Simulation summary

Compound & Space group & Method & Result \\
\hline
LiAgTcF6 & P-31c & r²SCAN & volume 14 A^3/atom \\
tetragonal SnNiPoO & P4/nmm & r2SCAN+rVV10 & DOS at EF with SOC 0.42 per eV per atom \\